* Cu5Nb (F-43m): r2SCAN meta-GGA unit cell volume (Z = 4) 303.3 Å³
* AgP2Se6V (C2): DFT (PBE) unit cell volume (Z = 2) 542.8 Å³
* CsCl-type HgLi: rVV10 unit cell volume (2 atoms) 38.11 Å³
* AsBe2I (P-3m1): HSE06+D3 unit cell volume 160.2 Å³, number of atoms in the cell 8, volume per atom 20.03 Å³
* S3Se4TeW4 (P3m1): GFN1-xTB (tight binding) unit cell volume (12 atoms) 217.4 Å³
* Cd3Mg2Sc2Zn (P-4m2): rev-vdW-DF2 unit cell volume 159.9 Å³, number of formula units Z 1, volume per atom 19.99 Å³
* Cd7Se8Zn (P3m1): PET-MAD-S 1.6 (machine-learned potential) unit cell volume 449.1 Å³, number of formula units Z 1, volume per atom 28.07 Å³
* Pt2TeSe3 (Pmc21): DFT (PBEsol) unit cell volume 252.1 Å³, number of formula units Z 2
* AlW3 (Immm): EAM (force field) unit cell volume (Z = 2) 132.0 Å³, volume per atom 16.51 Å³
* HfMoI7 (Cm): r²SCAN+rVV10 unit cell volume 1366 Å³, number of atoms in the cell 36
* Ca2FeNbO6 (R3): PBE+U unit cell volume (hexagonal axes, 30 atoms) 368.4 Å³
* Li2MnSe2 (R-3m): r²SCAN+rVV10 unit cell volume (hexagonal axes) 625.5 Å³, number of formula units Z 6
* AlLa (P2_1/m): HSE06 hybrid DFT unit cell volume (4 atoms) 120.2 Å³, volume per atom 30.04 Å³
* As5Sc6Se (C2/m): PET-MAD-S 1.6 (machine-learned potential) unit cell volume (24 atoms) 493.2 Å³
* YTiBr6 (R3): BEEF-vdW unit cell volume (hexagonal axes, Z = 3) 826.6 Å³
* AsCa4OSb (I4mm): PBEsol+D3 unit cell volume (14 atoms) 325.4 Å³, volume per atom 23.24 Å³
* B6ScV2 (P6/mmm): r²SCAN-L unit cell volume (Z = 1) 75.95 Å³, volume per atom 8.439 Å³
* hcp Nb (P63/mmc): CHGNet 0.3.0 (machine-learned potential) (remark: doubtful: it relaxed to a cell whose proportions differ from the given one's by over 8%) unit cell volume 37.87 Å³, number of atoms in the cell 2
* Cu3Pd2 (P4/mmm): PET-OMat-S (machine-learned potential) unit cell volume (10 atoms) 132.6 Å³, volume per atom 13.26 Å³
* Cd3S2Se (I4/mmm): PET-MAD-S 1.6 (machine-learned potential) unit cell volume (Z = 2) 253.3 Å³
* ScSCl (P-6m2): HSE06+D3 unit cell volume 79.22 Å³, number of atoms in the cell 3
* F3In2 (C2/m): DFT (PBEsol) unit cell volume (20 atoms) 359.0 Å³
* VFeCoSi (F-43m): DFT (PBEsol) unit cell volume (16 atoms) 174.3 Å³, volume per atom 10.90 Å³
* Cu2MgY (Fm-3m): r2SCAN meta-GGA unit cell volume (Z = 4) 289.8 Å³
* NbO5Ta (I4mm): DFT (PBEsol) unit cell volume (14 atoms) 263.4 Å³
* Ba8Sr5Au4Si2 (Immm): DFT (PBE) unit cell volume 1692 Å³, number of formula units Z 2
* Y3Ga5O4 (C2): r²SCAN+D3(BJ)-ATM unit cell volume (24 atoms) 421.2 Å³
* CNNbTa (R3m): DFT (PBEsol) unit cell volume (hexagonal axes, Z = 3) 130.0 Å³
* Fe2Al5 (P63/mmc): r2SCAN meta-GGA unit cell volume (Z = 4) 390.0 Å³
* CsF6KPu (P-31c): r²SCAN+U unit cell volume 440.3 Å³, number of atoms in the cell 18
* moncheite (platinum ditelluride): r²SCAN+rVV10 unit cell volume 75.06 Å³, number of atoms in the cell 3
* PtS6Zr2 (P-3m1): HSE06+D3 unit cell volume 194.0 Å³, number of atoms in the cell 9